Simulation summary

| Crystal | Space group | Case | Functional | Exfoliation energy in HSE06+TS [meV/Å²] |
|---|---|---|---|---|
| diphosphorus trisulfide (P2S3) | No. 14 | scheme: MBD, parts: layers | HSE06+TS (on r2SCAN+rVV10's structures) | 12.9 |